Crystal  Space group  Theory  E_above_hull [meV/atom]  Crystal binding energy relative to isolated atoms [eV atom⁻¹]  Total DOS at the Fermi energy [per eV per atom]  Unrenormalised electronic heat capacity coefficient [mJ/(mol K²)]  Mass per unit volume [g/cm3]  E_form (SOC) [eV atom⁻¹]
Gd3Au7Sn3  P63/m  r2SCAN  0.0  4.20  0.41  12.5  13.06  -0.681